First-principles data

With r2SCAN, we obtain for NiIr7 (Fm-3m) an energy above hull (E_hull) of 19 meV atom⁻¹, an atomization energy per atom of 6.80 eV per atom, a Fermi-level density of states of 0.74 per eV per atom, a bare Sommerfeld coefficient of 13.92 mJ/(mol K²), a density ρ of 20.95 g/cm^3 and a formation energy with SOC of 0.001 eV per atom. With r2SCAN, we obtain for KGdP2O7·2H2O (P21/c) a vibrational entropy at 50 K of 31 J/(mol K), a vibrational entropy at 100 K of 94 J/(mol K), a vibrational entropy at 200 K of 206 J/(mol K), a vibrational entropy at 298 K of 298 J/(mol K), a vibrational entropy at 600 K of 507 J/(mol K) and a vibrational entropy at 1000 K of 687 J/(mol K). With r2SCAN, we obtain for w-boron nitride (BN) (P63mc) a vibrational entropy at 50 K of 0.0 J/(mol K), a vibrational entropy at 100 K of 0.2 J/(mol K), a vibrational entropy at 200 K of 2.2 J/(mol K), a vibrational entropy at 298 K of 6.6 J/(mol K), a vibrational entropy at 600 K of 24.6 J/(mol K) and a vibrational entropy at 1000 K of 45.2 J/(mol K). Experiment gives BN (phase not stated) a standard entropy of 14.8 J/(mol K) (298 K). With r2SCAN, we obtain for CrPd6Cu2 (C2/m) an energy above hull (E_hull) of 24 meV atom⁻¹, an atomization energy per atom of 4.09 eV per atom, a Fermi-level density of states of 0.89 per eV per atom, a bare Sommerfeld coefficient of 18.99 mJ/(mol K²) and a density ρ of 10.68 g/cm^3. With r2SCAN, we obtain for CuCoSe6 (P-1) an energy above hull (E_hull) of 80 meV atom⁻¹, an atomization energy per atom of 3.08 eV per atom, a Fermi-level density of states of 0.12 per eV per atom, a bare Sommerfeld coefficient of 2.24 mJ/(mol K²) and a density ρ of 5.61 g/cm^3. With r2SCAN, we obtain for BaSiTeO6 (P-31c) a constant-volume heat capacity at 50 K of 26.1 J/(mol K), a constant-volume heat capacity at 100 K of 58.5 J/(mol K), a constant-volume heat capacity at 200 K of 116.1 J/(mol K), a constant-volume heat capacity at 298 K of 155.7 J/(mol K), a constant-volume heat capacity at 600 K of 201.6 J/(mol K) and a constant-volume heat capacity at 1000 K of 216.0 J/(mol K). With PET-MAD, harmonic, at constant volume, on a structure that the potential relaxed and DFT didn't, we obtain for SrGeO2 (Pbcm) a harmonic heat capacity at 298 K by a learned potential of 83.6 J/(mol K). Calculations on VS (Cm) (on the lattice of NbS) with PBEsol+DMFT yield a γ of 14.120 mJ/(mol K²). Calculations on MgSnO2F2 (Pmmm) with r²SCAN, harmonic yield a r2SCAN vibrational entropy at 298 K of 112.2 J/(mol K), a highest q = 0 phonon frequency from the analytic part of the r2SCAN dynamical matrix of 794 cm^-1, a most negative vibrational frequency with the r2SCAN meta-GGA (0 if all frequencies are real) of 0 cm^-1, a minimum optical phonon frequency at q = 0 (r2SCAN, imaginary given as negative) of 40 cm^-1, an average phonon frequency (r2SCAN) of 350 cm^-1 and a vibrational zero-point energy at the r²SCAN level of 65.0 meV atom⁻¹. With r2SCAN, we obtain for CaSn3 (Pm-3m) an energy above hull (E_hull) of 53 meV atom⁻¹, an atomization energy per atom of 3.32 eV per atom, a Fermi-level density of states of 0.24 per eV per atom, a bare Sommerfeld coefficient of 2.24 mJ/(mol K²), a density ρ of 6.18 g/cm^3 and a formation energy with SOC of -0.356 eV per atom. In the lab, CaSn3 (Pm-3m) shows a density of 6.01 g/cm³ (273 K) and a formation enthalpy of -43 kcal/mol (298 K). With r2SCAN, we obtain for YCu2S3 (C2/m) an energy above hull (E_hull) of 100 meV atom⁻¹, an atomization energy per atom of 4.53 eV per atom, a Fermi-level density of states of 0.53 per eV per atom, a bare Sommerfeld coefficient of 7.44 mJ/(mol K²) and a density ρ of 4.54 g/cm^3. With r²SCAN, quasi-harmonic to first order, at constant pressure, with the electrons' part, if any, we obtain for V4Mn3Al (R3m) a r2SCAN-calculated heat capacity Cp at 300 K of 186.4 J/(mol K). With r2SCAN, we obtain for CuFe2Rh3S8 (R3m) a vibrational entropy at 50 K of 22 J/(mol K), a vibrational entropy at 100 K of 91 J/(mol K), a vibrational entropy at 200 K of 239 J/(mol K), a vibrational entropy at 298 K of 356 J/(mol K), a vibrational entropy at 600 K of 584 J/(mol K) and a vibrational entropy at 1000 K of 759 J/(mol K). Calculations on Li2AlO(BO3) (P21/c) with r2SCAN yield a constant-volume heat capacity at 50 K of 10.4 J/(mol K), a constant-volume heat capacity at 100 K of 37.6 J/(mol K), a constant-volume heat capacity at 200 K of 89.6 J/(mol K), a constant-volume heat capacity at 298 K of 124.0 J/(mol K), a constant-volume heat capacity at 600 K of 170.4 J/(mol K) and a constant-volume heat capacity at 1000 K of 187.2 J/(mol K). With r2SCAN, we obtain for Hf3CoAl3Ge2 (P-62m) an energy above hull (E_hull) of 25 meV atom⁻¹, an atomization energy per atom of 5.29 eV per atom, a Fermi-level density of states of 0.37 per eV per atom, a bare Sommerfeld coefficient of 7.92 mJ/(mol K²), a density ρ of 9.19 g/cm^3 and a formation energy with SOC of -0.590 eV per atom. Calculations on Ca2Mg5Ag3 (Cmc21) with r2SCAN yield an energy above hull (E_hull) of 34 meV atom⁻¹, an atomization energy per atom of 2.31 eV per atom, a Fermi-level density of states of 0.49 per eV per atom, a bare Sommerfeld coefficient of 11.5 mJ/(mol K²) and a density ρ of 3.72 g/cm^3. Calculations on VCr2Co5 (I4/mmm) with r2SCAN yield an energy above hull (E_hull) of 124 meV atom⁻¹, an atomization energy per atom of 4.32 eV per atom, a Fermi-level density of states of 0.58 per eV per atom, a bare Sommerfeld coefficient of 10.88 mJ/(mol K²) and a density ρ of 8.08 g/cm^3. With r²SCAN+U, we obtain for ferric selenite (Fe2(SeO3)3) (P63/m) a vibrational entropy at 50 K of 27 J/(mol K), a vibrational entropy at 100 K of 83 J/(mol K), a vibrational entropy at 200 K of 197 J/(mol K), a vibrational entropy at 298 K of 293 J/(mol K), a vibrational entropy at 600 K of 500 J/(mol K) and a vibrational entropy at 1000 K of 669 J/(mol K). In the lab, Fe2(SeO3)3 (phase not stated) shows a standard entropy of 272.4 J/(mol K) (298 K). Calculations on TiW (Pbcm) with r2SCAN yield an energy above hull (E_hull) of 73 meV atom⁻¹, an atomization energy per atom of 6.31 eV per atom, a Fermi-level density of states of 1.25 per eV per atom, a bare Sommerfeld coefficient of 5.88 mJ/(mol K²), a density ρ of 11.89 g/cm^3 and a formation energy with SOC of 0.028 eV per atom. Calculations on TiTa2B2 (P4/mbm) with r2SCAN yield an energy above hull (E_hull) of 2 meV atom⁻¹, an atomization energy per atom of 7.33 eV per atom, a Fermi-level density of states of 0.58 per eV per atom, a bare Sommerfeld coefficient of 6.80 mJ/(mol K²), a density ρ of 11.79 g/cm^3 and a formation energy with SOC of -0.733 eV per atom. With r2SCAN, we obtain for MgAgZn (Immm) an energy above hull (E_hull) of 52 meV atom⁻¹, an atomization energy per atom of 2.14 eV per atom, a Fermi-level density of states of 0.28 per eV per atom, a bare Sommerfeld coefficient of 1.95 mJ/(mol K²) and a density ρ of 6.35 g/cm^3. Calculations on Mn2PtZn (F-43m) with r2SCAN yield an energy above hull (E_hull) of 44 meV atom⁻¹, an atomization energy per atom of 3.84 eV per atom, a Fermi-level density of states of 0.57 per eV per atom, a bare Sommerfeld coefficient of 5.40 mJ/(mol K²), a density ρ of 10.67 g/cm^3 and a formation energy with SOC of -0.433 eV per atom. With r²SCAN+rVV10, we obtain for La6PtBi2 (P-62m) an energy above hull (E_hull) of 35 meV atom⁻¹, an atomization energy per atom of 4.95 eV per atom, a Fermi-level density of states of 0.69 per eV per atom, a bare Sommerfeld coefficient of 14.67 mJ/(mol K²), a density ρ of 8.27 g/cm^3 and a formation energy with SOC of -0.868 eV per atom. With r2SCAN, we obtain for La2Ir (Pnma) an energy above hull (E_hull) of 5 meV atom⁻¹, an atomization energy per atom of 5.67 eV per atom, a Fermi-level density of states of 0.83 per eV per atom, a bare Sommerfeld coefficient of 5.88 mJ/(mol K²), a density ρ of 9.19 g/cm^3 and a formation energy with SOC of -0.663 eV per atom. With PBEsol+DMFT, we obtain for HfTiIr2Cu2Ga2 (P-4m2) a γ of 12.968 mJ/(mol K²). With r²SCAN+rVV10, we obtain for amorphous Hf54Sc46 oxide (remark: a learned potential made the glass) a vibrational entropy S_vib at 300 K of 2.30 k_B per atom and an E_ZPE of 68.1 meV atom⁻¹. With r2SCAN, we obtain for tin(IV) selenite (Sn(SeO3)2) (P21/c) a vibrational entropy at 50 K of 21.6 J/(mol K), a vibrational entropy at 100 K of 61.2 J/(mol K), a vibrational entropy at 200 K of 135.0 J/(mol K), a vibrational entropy at 298 K of 196.2 J/(mol K), a vibrational entropy at 600 K of 327.6 J/(mol K) and a vibrational entropy at 1000 K of 435.6 J/(mol K). Calculations on C6H3Li2N3O7 (P21) with r²SCAN+rVV10 yield a vibrational entropy at 50 K of 32 J/(mol K), a vibrational entropy at 100 K of 88 J/(mol K), a vibrational entropy at 200 K of 191 J/(mol K), a vibrational entropy at 298 K of 281 J/(mol K), a vibrational entropy at 600 K of 504 J/(mol K) and a vibrational entropy at 1000 K of 718 J/(mol K). Calculations on potassium tetracyanoplatinate (K2Pt(CN)4) (Pccn) with r2SCAN yield a constant-volume heat capacity at 50 K of 69 J/(mol K), a constant-volume heat capacity at 100 K of 121 J/(mol K), a constant-volume heat capacity at 200 K of 179 J/(mol K), a constant-volume heat capacity at 298 K of 207 J/(mol K), a constant-volume heat capacity at 600 K of 235 J/(mol K) and a constant-volume heat capacity at 1000 K of 253 J/(mol K). Calculations on GaZrMoO6 (P42nm) with r²SCAN+U yield a constant-volume heat capacity at 50 K of 19.8 J/(mol K), a constant-volume heat capacity at 100 K of 63.0 J/(mol K), a constant-volume heat capacity at 200 K of 132.3 J/(mol K), a constant-volume heat capacity at 298 K of 169.2 J/(mol K), a constant-volume heat capacity at 600 K of 207.0 J/(mol K) and a constant-volume heat capacity at 1000 K of 217.8 J/(mol K). With PBEsol+DMFT, we obtain for MoN (Pnma) a γ of 1.966 mJ/(mol K²). With PBEsol+DMFT, we obtain for Co3Al2 (P4/mmm) a γ of 36.505 mJ/(mol K²).